Calculated properties

* CsSr2BiO5 in No. 71: LAK volume of the unit cell 326.7 Å³, number of atoms in the cell 18, volume per atom 18.15 Å³
* La3In2Si in No. 164: MACE-MPA-0 (machine-learned potential) cell volume (6 atoms) 172.9 Å³
* NaCl in No. 194: HISS unit cell volume 108.5 Å³, number of atoms in the cell 4
* ZnAl2Se4 in No. 121: r2SCAN cell volume V 335.6 Å³, number of formula units Z 2, volume per atom 23.97 Å³
* Pd3S2 in No. 155: LDA unit cell volume (hexagonal axes) 243.6 Å³, number of formula units Z 3
* RbK2OCl in No. 127: HSE06 volume of the unit cell 285.0 Å³, number of formula units Z 2, volume per atom 28.50 Å³
* ordered In0.75Ga0.25H3 in No. 166: LDA volume of the conventional unit cell (hexagonal axes, 48 atoms) 731.1 Å³
* PtBeSi in Pnma: r2SCAN cell volume V 151.3 Å³, number of atoms in the cell 12